ThRhGeH in P4/nmm, tetragonal; DFT-r2SCAN; Fermi-level DOS including spin-orbit effects: 0.41 per eV per atom